Simulation summary

r2SCAN predicts that rhombohedral AgO$_{3}$Ta (R3c, No. 161) has a volume of the conventional unit cell (hexagonal axes, Z = 6) of 363.6 Å³ and a volume per atom of 12.12 Å³.
r²SCAN+D4 predicts that triclinic ClIN (P$\bar{1}$, No. 2) has a unit cell volume (6 atoms) of 192.8 Å³.
PBEsol predicts that Fe2SeS (Pmc21) has a unit-cell volume of 102.6 Å³, a number of atoms in the cell of 8 and a volume per atom of 12.83 Å³.
LAK gives Ba4O3 (P-43m) a unit-cell volume of 229.1 Å³ and a number of atoms in the cell of 7.
r²SCAN+rVV10 predicts that orthorhombic Cl$_{5}$PbRb$_{3}$ (Pnma, No. 62) has a unit cell volume (Z = 4) of 1107 Å³.
HISS predicts that cubic Fe$_{2}$LiSi (Fm$\bar{3}$m, No. 225) (remark: doubtful) has a volume of the conventional unit cell of 201.0 Å³ and a number of atoms in the cell of 16.
PBEsol gives Li14Mn2O9 (P-3) a volume of the unit cell (25 atoms) of 230.5 Å³.
MS1 gives L10 AlTi a unit-cell volume (2 atoms) of 32.39 Å³.
r²SCAN+rVV10 gives rhombohedral AgS$_{6}$TaTi$_{2}$ (R$\bar{3}$, No. 148) a unit cell volume (hexagonal axes) of 577.8 Å³, a number of atoms in the cell of 30 and a volume per atom of 19.26 Å³.
r2SCAN predicts that orthorhombic Bi$_{3}$Br$_{2}$O$_{4}$Rb (Amm2, No. 38) has a unit cell volume of 437.2 Å³ and a number of formula units Z of 2.
PET-OMat-S (machine-learned potential) predicts that tetragonal Al$_{3}$NiRu (I4mm, No. 107) has a unit cell volume (10 atoms) of 133.2 Å³.
vdW-DF-C09 predicts that BiGa (Fm-3m) has a unit cell volume (Z = 4) of 210.9 Å³ and a volume per atom of 26.36 Å³.
TM gives Au3Ag3Sn2 (P-6m2) a conventional cell volume (Z = 1) of 146.6 Å³ and a volume per atom of 18.33 Å³.
HSE06 predicts that tetragonal BiNiPt$_{6}$ (P4/mmm, No. 123) (remark: doubtful) has a volume of the conventional unit cell of 127.2 Å³ and a number of atoms in the cell of 8.
r2SCAN gives monoclinic B$_{4}$CoLi$_{2}$MnO$_{12}$V$_{2}$ (P2, No. 3) a cell volume of 200.4 Å³ and a number of formula units Z of 1.
RPBE gives cubic GeMnRu$_{2}$ (Fm$\bar{3}$m, No. 225) a volume of the unit cell (Z = 4) of 220.3 Å³.
PBEsol predicts that Sn2LaTaO6 (R-3) has a unit cell volume (hexagonal axes, Z = 3) of 450.6 Å³ and a volume per atom of 15.02 Å³.
r2SCAN gives orthorhombic AgMg$_{8}$Rh$_{2}$ (Cmmm, No. 65) a volume of the unit cell (Z = 2) of 414.9 Å³.
r²SCAN+U gives Ti2F7 (I4/mmm) a unit cell volume (18 atoms) of 239.2 Å³.
r2SCAN predicts that orthorhombic Ga$_{2}$In$_{2}$P$_{2}$Rb (Immm, No. 71) has a unit cell volume (Z = 2) of 384.3 Å³.
HSE06 gives rhombohedral Co$_{3}$IrNb$_{2}$ (R$\bar{3}$m, No. 166) a volume of the unit cell (hexagonal axes) of 237.9 Å³ and a number of formula units Z of 3.
PBEsol gives orthorhombic Cu$_{2}$GeTe$_{4}$Zn (Ama2, No. 40) a unit-cell volume of 852.5 Å³ and a number of atoms in the cell of 32.
OFR2 predicts that ScCu4Al (F-43m) has a unit cell volume of 323.5 Å³ and a number of atoms in the cell of 24.
r²SCAN+rVV10 predicts that RbC3O3 (C2/m) has a unit-cell volume (28 atoms) of 373.0 Å³.